DFT results

## TaNF (space group Pmmn)
r²SCAN results
volumetric mass density: 9.05 g cm⁻³
cohesive energy Ec: 6.55 eV/atom
N(EF): 0.317 per eV per atom

## KNaCrO4 (space group Imma)
r2SCAN+U results
E_f: -1.9 eV/atom